First-principles data

ScPd6Cu [Fm-3m] / r2SCAN meta-GGA / elastic constant (C11): 190 GPa / elastic constant (C12): 153 GPa / elastic constant (C44): 76.6 GPa
nitromagnesite (Mg(NO3)2·6H2O) / r2SCAN+rVV10 / elastic constant (C46): -1.8 GPa